Ag2Au (Cm, monoclinic) was studied in r2SCAN meta-GGA, where its stiffness matrix element C44 equals 24.3 GPa, its stiffness matrix element C55 equals 36.3 GPa, its stiffness matrix element C66 equals 25.1 GPa, its stiffness matrix element C15 equals -11.8 GPa, its stiffness matrix element C25 equals 9.0 GPa and its stiffness matrix element C35 equals 2.6 GPa.

Within r2SCAN meta-GGA, FeSi64 (P-43m) is found to have a stiffness matrix element C11 of 167 GPa, a stiffness matrix element C12 of 62.7 GPa and a stiffness matrix element C44 of 79.4 GPa.

WPt6Au (P4/mmm, tetragonal) was studied in r2SCAN meta-GGA, where its stiffness matrix element C11 equals 339 GPa, its stiffness matrix element C12 equals 217 GPa, its stiffness matrix element C13 equals 221 GPa, its stiffness matrix element C33 equals 331 GPa, its stiffness matrix element C44 equals 97.9 GPa and its stiffness matrix element C66 equals 90.7 GPa.

Within r2SCAN meta-GGA, ordered PtSe0.25S0.75 (P-4m2, tetragonal) is found to have a stiffness matrix element C11 of 202 GPa, a stiffness matrix element C12 of 55.7 GPa, a stiffness matrix element C13 of 122 GPa, a stiffness matrix element C33 of 309 GPa, a stiffness matrix element C44 of 25.3 GPa and a stiffness matrix element C66 of 10.9 GPa.

La3CoGe (P21/m) was studied in r2SCAN meta-GGA, where its stiffness matrix element C46 equals 3.5 GPa.

Within r2SCAN meta-GGA, Sr2AuAl7 (P4mm) is found to have a stiffness matrix element C11 of 107 GPa, a stiffness matrix element C12 of 37.5 GPa, a stiffness matrix element C13 of 48.4 GPa, a stiffness matrix element C33 of 118 GPa, a stiffness matrix element C44 of 48.4 GPa and a stiffness matrix element C66 of 42.2 GPa.

Sr4LaTi5O15 (C2/m, monoclinic) was studied in r²SCAN+U, where its stiffness matrix element C11 equals 347 GPa, its stiffness matrix element C12 equals 113 GPa, its stiffness matrix element C13 equals 112 GPa, its stiffness matrix element C22 equals 337 GPa, its stiffness matrix element C23 equals 115 GPa and its stiffness matrix element C33 equals 341 GPa.

Within r2SCAN meta-GGA, PrCoSi (P4/nmm, tetragonal) is found to have a stiffness matrix element C11 of 163 GPa, a stiffness matrix element C12 of 25.3 GPa, a stiffness matrix element C13 of 46.9 GPa, a stiffness matrix element C33 of 54.2 GPa, a stiffness matrix element C44 of 32.1 GPa and a stiffness matrix element C66 of 84.2 GPa.